DFT results

HSE predicts that tetragonal Rb₂ZnSiTe₄ [I-42m] has a volume of the unit cell (Z = 2) of 557.6 Å³ and a volume per atom of 34.85 Å³.